Computed values

crystal & space group & method & result \\
\hline
orthorhombic TlCdCrF5 & Pmmm, orthorhombic & r²SCAN+U & calculated density 5.09 g/cm³ \\
WMoCl6 & P2/c & r²SCAN+U+rVV10 & calculated density 4.22 g/cm³; decomposition energy (negative if stable) 0 meV/atom \\